Computed values

| formula | space group | system | functional | remark | result |
|---|---|---|---|---|---|
| Bi2MgF12 | No. 2 | positive charge carriers (holes) | r2SCAN + SOC | The holes are so heavy that they may hop rather than move in bands, which the calculation assumes | peak τ-scaled power factor σS²/τ at 300 K 5.8 ×10¹⁰ W/(m K² s); peak τ-scaled power factor σS²/τ at 600 K 6.9 ×10¹⁰ W/(m K² s); peak τ-scaled power factor σS²/τ at 900 K 6.5 ×10¹⁰ W/(m K² s) |
| SrCuSb | No. 194 | positive charge carriers (holes) | HSE06 + SOC | - | largest ratio of power factor to scattering time at 300 K with a thermopower of at least 100 μV/K in magnitude 1.9 ×10¹⁰ W/(m K² s); largest ratio of power factor to scattering time at 600 K with a thermopower of at least 100 μV/K in magnitude 5.1 ×10¹⁰ W/(m K² s); largest ratio of power factor to scattering time at 900 K with a thermopower of at least 100 μV/K in magnitude 15 ×10¹⁰ W/(m K² s) |
| Mg2ZnS3 | No. 9 | conduction-band electrons | r2SCAN + SOC | - | peak τ-scaled power factor σS²/τ at 300 K 3.4 ×10¹⁰ W/(m K² s); peak τ-scaled power factor σS²/τ at 600 K 13 ×10¹⁰ W/(m K² s); peak τ-scaled power factor σS²/τ at 900 K 28 ×10¹⁰ W/(m K² s) |
| Cu4TiS4 | No. 121 | conduction-band electrons | HSE06 + SOC | - | peak τ-scaled power factor σS²/τ at 300 K 13 ×10¹⁰ W/(m K² s); peak τ-scaled power factor σS²/τ at 600 K 27 ×10¹⁰ W/(m K² s); peak τ-scaled power factor σS²/τ at 900 K 41 ×10¹⁰ W/(m K² s) |
| Si2Se | No. 63 | conduction-band electrons | HSE06 + SOC | - | peak τ-scaled power factor σS²/τ at 300 K 7.2 ×10¹⁰ W/(m K² s); peak τ-scaled power factor σS²/τ at 600 K 18 ×10¹⁰ W/(m K² s); peak τ-scaled power factor σS²/τ at 900 K 36 ×10¹⁰ W/(m K² s) |
| Ag3SnP7 | No. 11 | conduction-band electrons | r2SCAN + SOC | The undoped crystal's own electrons and holes change the coefficient by 10 μV/K or more up to 10¹⁹ per cm³ at 900 K, and the second set's often at heavier doping and lower temperature too. Those values hang on the gap, and on giving electrons and holes the same relaxation time. r2SCAN usually makes a gap too narrow. HSE06 gives these bands a gap of 1.09 eV | peak τ-scaled power factor σS²/τ at 300 K 8.5 ×10¹⁰ W/(m K² s); peak τ-scaled power factor σS²/τ at 600 K 23 ×10¹⁰ W/(m K² s); peak τ-scaled power factor σS²/τ at 900 K 35 ×10¹⁰ W/(m K² s) |
| LiB2N2H11 | No. 14 | positive charge carriers (holes) | r2SCAN + SOC | - | peak τ-scaled power factor σS²/τ at 300 K 17 ×10¹⁰ W/(m K² s); peak τ-scaled power factor σS²/τ at 600 K 30 ×10¹⁰ W/(m K² s); peak τ-scaled power factor σS²/τ at 900 K 34 ×10¹⁰ W/(m K² s) |
| RbBa4Sb3O | I4/mcm | electrons | HSE06 + SOC | - | peak τ-scaled power factor σS²/τ at 300 K 43 ×10¹⁰ W/(m K² s); peak τ-scaled power factor σS²/τ at 600 K 57 ×10¹⁰ W/(m K² s); peak τ-scaled power factor σS²/τ at 900 K 63 ×10¹⁰ W/(m K² s) |
| YCu2ScTe4 | P2/m | electrons | HSE06 + SOC | - | largest ratio of power factor to scattering time at 300 K with a thermopower of at least 100 μV/K in magnitude 2.5 ×10¹⁰ W/(m K² s) |
| AlNbO4 | No. 60 | conduction-band electrons | HSE06 + SOC | - | peak τ-scaled power factor σS²/τ at 300 K 13 ×10¹⁰ W/(m K² s); peak τ-scaled power factor σS²/τ at 600 K 26 ×10¹⁰ W/(m K² s); peak τ-scaled power factor σS²/τ at 900 K 35 ×10¹⁰ W/(m K² s) |
| La2Zr2O5S2 | No. 139 | conduction-band electrons | r2SCAN + SOC | - | peak τ-scaled power factor σS²/τ at 300 K 4.8 ×10¹⁰ W/(m K² s); peak τ-scaled power factor σS²/τ at 600 K 13 ×10¹⁰ W/(m K² s); peak τ-scaled power factor σS²/τ at 900 K 23 ×10¹⁰ W/(m K² s) |
| C12H12CdN12 | P-1 | holes | HSE06 + SOC | The holes are so heavy that they may hop rather than move in bands, which the calculation assumes | peak τ-scaled power factor σS²/τ at 300 K 2.5 ×10¹⁰ W/(m K² s); peak τ-scaled power factor σS²/τ at 600 K 4.6 ×10¹⁰ W/(m K² s); peak τ-scaled power factor σS²/τ at 900 K 5.3 ×10¹⁰ W/(m K² s) |
| Zn2(PO4)(OH) | P-1 | electrons | r2SCAN + SOC | - | peak τ-scaled power factor σS²/τ at 300 K 2.7 ×10¹⁰ W/(m K² s); peak τ-scaled power factor σS²/τ at 600 K 7.6 ×10¹⁰ W/(m K² s); peak τ-scaled power factor σS²/τ at 900 K 14 ×10¹⁰ W/(m K² s) |
| PbSb2Te4 | No. 166 | positive charge carriers (holes) | r2SCAN + SOC | The undoped crystal's own electrons and holes change the coefficient by 10 μV/K or more up to 10¹⁸ per cm³ at 300 K, up to 10¹⁹ at 600 K and up to 10²⁰ at 900 K, and the second set's often at heavier doping and lower temperature too. Those values hang on the gap, and on giving electrons and holes the same relaxation time. r2SCAN usually makes a gap too narrow. HSE06 gives these bands a gap of 0.12 eV | peak τ-scaled power factor σS²/τ at 300 K 14 ×10¹⁰ W/(m K² s); peak τ-scaled power factor σS²/τ at 600 K 33 ×10¹⁰ W/(m K² s); peak τ-scaled power factor σS²/τ at 900 K 55 ×10¹⁰ W/(m K² s) |
| MgZnSn2As4 | No. 82 | conduction-band electrons | HSE06 + SOC | - | peak τ-scaled power factor σS²/τ at 300 K 3.5 ×10¹⁰ W/(m K² s); peak τ-scaled power factor σS²/τ at 600 K 12 ×10¹⁰ W/(m K² s); peak τ-scaled power factor σS²/τ at 900 K 26 ×10¹⁰ W/(m K² s) |
| Sr5Sb3F | No. 140 | positive charge carriers (holes) | HSE06 + SOC | - | peak τ-scaled power factor σS²/τ at 300 K 2.9 ×10¹⁰ W/(m K² s); peak τ-scaled power factor σS²/τ at 600 K 9.1 ×10¹⁰ W/(m K² s); peak τ-scaled power factor σS²/τ at 900 K 17 ×10¹⁰ W/(m K² s) |
| Na2CN2 | No. 12 | positive charge carriers (holes) | r2SCAN + SOC | - | peak τ-scaled power factor σS²/τ at 300 K 24 ×10¹⁰ W/(m K² s); peak τ-scaled power factor σS²/τ at 600 K 45 ×10¹⁰ W/(m K² s); peak τ-scaled power factor σS²/τ at 900 K 54 ×10¹⁰ W/(m K² s) |
| Ba2Mg2P3 | C2/m | electrons | HSE06 + SOC | - | peak τ-scaled power factor σS²/τ at 300 K 9.0 ×10¹⁰ W/(m K² s); peak τ-scaled power factor σS²/τ at 600 K 17 ×10¹⁰ W/(m K² s); peak τ-scaled power factor σS²/τ at 900 K 23 ×10¹⁰ W/(m K² s) |
| NaGeTaO5 | C2/c | electrons | HSE06 + SOC | - | largest ratio of power factor to scattering time at 300 K with a thermopower of at least 100 μV/K in magnitude 3.7 ×10¹⁰ W/(m K² s); largest ratio of power factor to scattering time at 600 K with a thermopower of at least 100 μV/K in magnitude 13 ×10¹⁰ W/(m K² s) |
| Be5Te3Se2 | I-4m2 | holes | HSE06 + SOC | - | peak τ-scaled power factor σS²/τ at 300 K 4.3 ×10¹⁰ W/(m K² s); peak τ-scaled power factor σS²/τ at 600 K 15 ×10¹⁰ W/(m K² s); peak τ-scaled power factor σS²/τ at 900 K 27 ×10¹⁰ W/(m K² s) |
| Ba(AsF6)2 | No. 1 | positive charge carriers (holes) | HSE06 + SOC | The holes are so heavy that they may hop rather than move in bands, which the calculation assumes | peak τ-scaled power factor σS²/τ at 300 K 3.1 ×10¹⁰ W/(m K² s); peak τ-scaled power factor σS²/τ at 600 K 2.4 ×10¹⁰ W/(m K² s); peak τ-scaled power factor σS²/τ at 900 K 2.1 ×10¹⁰ W/(m K² s) |
| LaAgPb | No. 186 | positive charge carriers (holes) | r2SCAN + SOC | The undoped crystal's own electrons and holes change the coefficient by 10 μV/K or more up to 10²⁰ per cm³ at 300 K, up to 10²⁰ at 600 K and up to 10²⁰ at 900 K, and the second set's often at heavier doping and lower temperature too. Those values, of which some even have their sign reversed, hang on the overlap, and on giving electrons and holes the same relaxation time. r2SCAN can close a real gap | peak τ-scaled power factor σS²/τ at 300 K 3.2 ×10¹⁰ W/(m K² s); peak τ-scaled power factor σS²/τ at 600 K 11 ×10¹⁰ W/(m K² s); peak τ-scaled power factor σS²/τ at 900 K 18 ×10¹⁰ W/(m K² s) |
| Hf2ZrNiPd3As4 | No. 6 | positive charge carriers (holes) | r2SCAN + SOC | The undoped crystal's own electrons and holes change the coefficient by 10 μV/K or more up to 10²⁰ per cm³ at 300 K, up to 10²¹ at 600 K and up to 10²¹ at 900 K, and the second set's often at heavier doping and lower temperature too. Those values, of which some even have their sign reversed, hang on the overlap, and on giving electrons and holes the same relaxation time. r2SCAN can close a real gap. HSE06 gives these bands no gap | peak τ-scaled power factor σS²/τ at 300 K 3.2 ×10¹⁰ W/(m K² s); peak τ-scaled power factor σS²/τ at 600 K 4.5 ×10¹⁰ W/(m K² s); peak τ-scaled power factor σS²/τ at 900 K 3.7 ×10¹⁰ W/(m K² s) |
| Mg3Se2S | No. 9 | conduction-band electrons | HSE06 + SOC | - | largest ratio of power factor to scattering time at 300 K with a thermopower of at least 100 μV/K in magnitude 2.0 ×10¹⁰ W/(m K² s); largest ratio of power factor to scattering time at 600 K with a thermopower of at least 100 μV/K in magnitude 5.5 ×10¹⁰ W/(m K² s) |
| Sr(BrO3)2·H2O | No. 15 | conduction-band electrons | r2SCAN + SOC | - | peak τ-scaled power factor σS²/τ at 300 K 14 ×10¹⁰ W/(m K² s); peak τ-scaled power factor σS²/τ at 600 K 27 ×10¹⁰ W/(m K² s); peak τ-scaled power factor σS²/τ at 900 K 35 ×10¹⁰ W/(m K² s) |
| zircon-type CaCrO4 | - | positive charge carriers (holes) | HSE06 + SOC | - | peak τ-scaled power factor σS²/τ at 300 K 12 ×10¹⁰ W/(m K² s); peak τ-scaled power factor σS²/τ at 600 K 32 ×10¹⁰ W/(m K² s); peak τ-scaled power factor σS²/τ at 900 K 41 ×10¹⁰ W/(m K² s) |
| Rb2SiF6 | No. 225 | positive charge carriers (holes) | HSE06 + SOC | The holes are so heavy that they may hop rather than move in bands, which the calculation assumes | peak τ-scaled power factor σS²/τ at 300 K 8.6 ×10¹⁰ W/(m K² s); peak τ-scaled power factor σS²/τ at 600 K 5.7 ×10¹⁰ W/(m K² s); peak τ-scaled power factor σS²/τ at 900 K 4.1 ×10¹⁰ W/(m K² s) |
| InGa2F9 | No. 150 | positive charge carriers (holes) | HSE06 + SOC | The holes are so heavy that they may hop rather than move in bands, which the calculation assumes | peak τ-scaled power factor σS²/τ at 300 K 11 ×10¹⁰ W/(m K² s); peak τ-scaled power factor σS²/τ at 600 K 12 ×10¹⁰ W/(m K² s); peak τ-scaled power factor σS²/τ at 900 K 11 ×10¹⁰ W/(m K² s) |
| lonsdaleite Ge | - | conduction-band electrons | r2SCAN + SOC | The undoped crystal's own electrons and holes change the coefficient by 10 μV/K or more up to 10¹⁸ per cm³ at 300 K, up to 10¹⁹ at 600 K and up to 10¹⁹ at 900 K, and the second set's often at heavier doping and lower temperature too. Those values hang on the gap, and on giving electrons and holes the same relaxation time. r2SCAN can close a real gap. HSE06 gives these bands a gap of 0.29 eV | peak τ-scaled power factor σS²/τ at 300 K 23 ×10¹⁰ W/(m K² s); peak τ-scaled power factor σS²/τ at 600 K 71 ×10¹⁰ W/(m K² s); peak τ-scaled power factor σS²/τ at 900 K 140 ×10¹⁰ W/(m K² s) |
| Ruddlesden-Popper Ba3Zr2S7 | No. 139 | positive charge carriers (holes) | r2SCAN + SOC | The undoped crystal's own electrons and holes change the coefficient by 10 μV/K or more up to 10¹⁸ per cm³ at 600 K and up to 10¹⁹ at 900 K, and the second set's often at heavier doping and lower temperature too. Those values, of which some even have their sign reversed, hang on the gap, and on giving electrons and holes the same relaxation time. r2SCAN usually makes a gap too narrow. HSE06 gives these bands a gap of 1.24 eV | largest ratio of power factor to scattering time at 300 K with a thermopower of at least 100 μV/K in magnitude 9.1 ×10¹⁰ W/(m K² s) |
| Sn2SeS3 | No. 8 | positive charge carriers (holes) | r2SCAN + SOC | The undoped crystal's own electrons and holes change the coefficient by 10 μV/K or more up to 10¹⁸ per cm³ at 900 K, and the second set's often at heavier doping and lower temperature too. Those values hang on the gap, and on giving electrons and holes the same relaxation time. r2SCAN usually makes a gap too narrow. HSE06 gives these bands a gap of 1.79 eV | peak τ-scaled power factor σS²/τ at 300 K 21 ×10¹⁰ W/(m K² s); peak τ-scaled power factor σS²/τ at 600 K 37 ×10¹⁰ W/(m K² s); peak τ-scaled power factor σS²/τ at 900 K 56 ×10¹⁰ W/(m K² s) |
| Tb2O2Te | No. 139 | positive charge carriers (holes) | HSE06 | - | peak τ-scaled power factor σS²/τ at 300 K 35 ×10¹⁰ W/(m K² s); peak τ-scaled power factor σS²/τ at 600 K 72 ×10¹⁰ W/(m K² s); peak τ-scaled power factor σS²/τ at 900 K 110 ×10¹⁰ W/(m K² s) |